InBiSb6Te12 (Pm, #6) by PBE+D3(BJ) => volume of the unit cell (Z = 1) 629.8 Å³, volume per atom 31.49 Å³
HfV2GeSi (Pbcm, #57) by DFT-PBE => volume of the unit cell (20 atoms) 307.4 Å³
CaIr2P2 (P3221, #154) by DFT-r2SCAN => volume of the unit cell 267.4 Å³, number of atoms in the cell 15
cristobalite-type BAsO4 (I-4) by DFT-r2SCAN => volume of the unit cell 137.0 Å³, number of atoms in the cell 12
gold trisulfide (Fdd2, #43) by MACE-MPA-0 (machine-learned potential) => volume of the unit cell (Z = 8) 893.4 Å³
Ba2Sr(BO3)2 (C2/m, #12) by DFT-r2SCAN => volume of the unit cell (22 atoms) 323.6 Å³
Mn5NiSnGe (Amm2, #38) by PET-OMat-S (machine-learned potential) => volume of the unit cell 210.6 Å³, number of formula units Z 2
CoMnP2O7 (C2, #5) by DFT-r2SCAN => volume of the unit cell 243.3 Å³, number of formula units Z 2
Li2NbSbO6 (R3) by DFT (LDA) => volume of the unit cell (hexagonal axes, Z = 3) 322.2 Å³
titanium tritelluride (P21/m, #11) by rev-vdW-DF2 => volume of the unit cell 215.2 Å³, number of formula units Z 2, volume per atom 26.90 Å³
Lu2RuIr (Fm-3m) by DFT-HSE06 => volume of the unit cell 295.4 Å³, number of atoms in the cell 16, volume per atom 18.46 Å³
ordered Ga0.5Al0.5Ru (Fm-3m, #225) by DFT-PBEsol => volume of the unit cell 212.2 Å³, number of atoms in the cell 16
CTe (P213, #198) by rVV10 => volume of the unit cell 168.8 Å³, number of atoms in the cell 8
Ti2V5Mo4 (C2/m, #12) by DFT-r2SCAN => volume of the unit cell 321.6 Å³, number of formula units Z 2
Nb3Ru4In (R-3m, #166) by DFT-r2SCAN => volume of the unit cell (hexagonal axes, Z = 3) 381.8 Å³, volume per atom 15.91 Å³
LiMgCo2H6 (P4/mmm, #123) by DFT-r2SCAN => volume of the unit cell 69.10 Å³, number of atoms in the cell 10
Au2Cu3NiBi2 (Amm2, #38) by DFT-r2SCAN => volume of the unit cell (16 atoms) 279.3 Å³, volume per atom 17.46 Å³
Bi2HgSn2F4 (P-3m1, #164) by DFT-r2SCAN => volume of the unit cell (Z = 1) 209.9 Å³
Cs4Pb2Cl4IBr3 (Amm2, #38) by MACE-MPA-0 (machine-learned potential) => volume of the unit cell 1229 Å³, number of atoms in the cell 28
TiCr3C2N2 (C2/m, #12) by DFT-HSE06 => volume of the unit cell 134.8 Å³, number of atoms in the cell 16
AgCu3O2 (R-3m, #166) by DFT-PBEsol => volume of the unit cell (hexagonal axes) 247.9 Å³, number of atoms in the cell 18
LaSrMg4 (F-43m, #216) by mBEEF => volume of the unit cell 707.8 Å³, number of atoms in the cell 24
PdNi2Sn (Fm-3m, #225) by r2SCAN+rVV10 => volume of the unit cell (16 atoms) 218.0 Å³
FeNi5 (Amm2, #38) by DFT-r2SCAN => volume of the unit cell (12 atoms) 128.8 Å³